Computed values

Q: What does r2SCAN+U give for rhombohedral Cu2NiMn3O8 (R-3m, rhombohedral)?
A: The net moment is 0.50 μB/atom.
When CuNi0.5Mn1.5O4 (alloy, spinel) is measured, the saturation moment per atom is 0.45 μB (4.2 K).

Q: What does r²SCAN give for cubic La6In2O (Fm-3m, cubic)?
A: The electrons outside the atoms per formula unit is 0.27.

Task: estimate the r²SCAN result for trigonal BiGeAsO6 (P312, trigonal).
Answer: volume 11.8 Å³/atom

Task: estimate the HSE06 result for monoclinic CrZr2Se4 (C2/m, monoclinic).
Answer: calculated band gap 0.00 eV